DFT results

tetragonal Ag2GaAlS4 (I-4) / r2SCAN meta-GGA / min. optical phonon freq. at Γ (imag. as negative) 35.15 1/cm / mean coefficient of linear thermal expansion at room temperature 5.671 10⁻⁶/K / Grüneisen parameter at room temperature 0.682 / constant-pressure heat capacity at room temperature 178.96 J/(mol K) / entropy (298.15 K) 260.24 J/(mol K)
rhombohedral Co5PdNi2 (R3m), P = 15 GPa / PBEsol+DMFT / Sommerfeld constant 91.84 mJ/(mol K²)
tetragonal SmPS4 (I41/acd) / r2SCAN meta-GGA / entropy of lattice vibrations at 50 K 18.6 J/(mol K) / entropy of lattice vibrations at 100 K 56.4 J/(mol K) / entropy of lattice vibrations at 200 K 121.2 J/(mol K) / entropy of lattice vibrations at 298 K 169.8 J/(mol K) / entropy of lattice vibrations at 600 K 265.8 J/(mol K) / entropy of lattice vibrations at 1000 K 340.2 J/(mol K)
monoclinic Ca2GaVO6 (P21/c) / r2SCAN meta-GGA / entropy of lattice vibrations at 50 K 7 J/(mol K) / entropy of lattice vibrations at 100 K 38 J/(mol K) / entropy of lattice vibrations at 200 K 118 J/(mol K) / entropy of lattice vibrations at 298 K 188 J/(mol K) / entropy of lattice vibrations at 600 K 340 J/(mol K) / entropy of lattice vibrations at 1000 K 462 J/(mol K)
tetragonal Nb2RhPt (I4/mmm) / r2SCAN meta-GGA / formation energy relative to the convex hull 0.0 meV/atom / atomization energy per atom 6.60 eV/atom / electronic DOS g(E_F) 0.72 per eV per atom / unenhanced Sommerfeld coefficient γ 6.76 mJ/(mol K²) / crystallographic density D_x 12.65 g/cm3 / spin-orbit-corrected formation energy per atom -0.607 eV/atom
monoclinic Sn2Nb2O7 (C2/m) / a learned potential, harmonic, on a structure that the potential relaxed and DFT didn't / upper-to-lower edge frequency ratio of the lowest phonon band gap (machine-learning potential, 1 if no gap) 1.09 / ZPE (MLIP) 59.5 meV/atom / vibrational entropy at 298 K from a machine-learning potential 270 J/(mol K)
VNiSi (Pnma), (010) surface, 7.0 Å film / PBEsol+DMFT / Sommerfeld constant 17.490 mJ/(mol K²)
cubic CuZr2S4 (Fd-3m) / r2SCAN meta-GGA / Cv (T = 50 K) 37.1 J/(mol K) / Cv (T = 100 K) 90.3 J/(mol K) / Cv (T = 200 K) 142.1 J/(mol K) / Cv (T = 298 K) 158.2 J/(mol K) / Cv (T = 600 K) 170.1 J/(mol K) / Cv (T = 1000 K) 172.9 J/(mol K)